Calculations on cubic chromium oxide (Cr5O12) (space group P2_13, #198) with r²SCAN+U yield a crystal density of 2.90 g cm⁻³ and a decomposition energy (negative if stable) of 9 meV per atom.

Calculations on monoclinic nickel cobalt selenide (Ni2CoSe6) (space group C2/m, #12) with r²SCAN+rVV10 (remark: elastically unstable) yield a crystal density of 6.26 g cm⁻³.

Calculations on Ti5Mo4Ni (space group P4/mmm) with r²SCAN yield a crystal density of 7.406 g cm⁻³, an average nearest-neighbour interatomic distance of 2.696 Å, an a-axis lattice constant of 3.134 Å, a c-axis lattice parameter of 15.57 Å and a Ni-site bond length averaged over the 8 nearest neighbours of 2.664 Å.

With r²SCAN, we obtain for Fe2P-type Mn2P (space group P-62m) a crystal density of 6.26 g cm⁻³, a decomposition energy (negative if stable) of 13 meV per atom, a crystal binding energy relative to isolated atoms of 3.82 eV/atom and an electronic DOS g(EF) of 0.48 per eV per atom. In experiments on Mn2P (P-62m), the density is 6.32 g/cm³ (Fe2P type).

Calculations on orthorhombic La2PtAu3 intermetallic (space group Pmm2, #25) with r²SCAN (remark: elastically unstable) yield a crystal density of 12.2 g cm⁻³.

Calculations on amorphous Ni68Ti12Ta11N9 with r²SCAN (remark: a learned potential made the glass) yield a mass per unit volume of 9.518 g cm⁻³ and a formation energy E_f of -0.265 eV/atom.

Calculations on CaBi3O6 (space group R-3) with r²SCAN yield a crystal density of 7.90 g cm⁻³, a decomposition energy (negative if stable) of 93 meV per atom, a crystal binding energy relative to isolated atoms of 4.15 eV/atom and an electronic DOS g(EF) of 0.25 per eV per atom.

With r²SCAN, we obtain for Lu4Cu2O7 (space group P21/m) a crystal density of 8.36 g cm⁻³ and a crystal binding energy relative to isolated atoms of 6.47 eV/atom.

With r²SCAN+U, we obtain for triclinic lithium nickel manganese oxide (Li5Ni3Mn2O10) (space group P1, #1) a crystal density of 4.66 g cm⁻³ and a decomposition energy (negative if stable) of 16 meV per atom.

Calculations on monoclinic Bi2Sn4SiO13 (space group C2/c, #15) with r²SCAN+rVV10 yield a crystal density of 7.18 g cm⁻³, a decomposition energy (negative if stable) of 76 meV per atom and a crystal binding energy relative to isolated atoms of 4.92 eV/atom.

With r²SCAN+rVV10, we obtain for orthorhombic cadmium aluminum tin arsenide (CdAl3SnAs5) (space group C222, #21) a crystal density of 4.62 g cm⁻³ and a crystal binding energy relative to isolated atoms of 3.52 eV/atom.

Calculations on CuAuIn2Te2Se2 (space group C2) with r²SCAN+rVV10 yield a crystal density of 6.61 g cm⁻³, a decomposition energy (negative if stable) of 69 meV per atom and a crystal binding energy relative to isolated atoms of 3.30 eV/atom.

With r²SCAN, we obtain for trigonal tantalum molybdenum gallium carbide (TaMo3Ga2C2) (space group P3m1, #156) a crystal density of 9.72 g cm⁻³, a decomposition energy (negative if stable) of 69 meV per atom, a crystal binding energy relative to isolated atoms of 5.95 eV/atom and an electronic DOS g(EF) of 0.53 per eV per atom.

Calculations on monoclinic tantalum molybdenum carbide (Ta2Mo4C5) (space group P2/m, #10) with r²SCAN yield a crystal density of 10.92 g cm⁻³, a decomposition energy (negative if stable) of 95 meV per atom, a crystal binding energy relative to isolated atoms of 7.21 eV/atom and an electronic DOS g(EF) of 0.37 per eV per atom.

Calculations on tetragonal scandium rhodium phosphide (Sc2Rh5P2) (space group P4/mmm, #123) with r²SCAN+rVV10 yield a crystal density of 8.34 g cm⁻³, a decomposition energy (negative if stable) of 17 meV per atom, a crystal binding energy relative to isolated atoms of 5.99 eV/atom and an electronic DOS g(EF) of 0.39 per eV per atom.

Calculations on tetragonal copper niobium oxide (Cu6NbO8) (space group I422, #97) with r²SCAN yield a crystal density of 5.25 g cm⁻³.